Calculated properties

r2SCAN run on Mg3Pd2Au3 (Pmmm) finished: convex hull distance ΔE_hull = 23 meV per atom, crystal binding energy relative to isolated atoms = 3.53 eV atom⁻¹, DOS at E_F = 0.32 per eV per atom, bare electronic specific heat coefficient γ = 6.08 mJ/(mol K²), mass density = 11.06 g/cc, E_form (SOC) = -0.586 eV atom⁻¹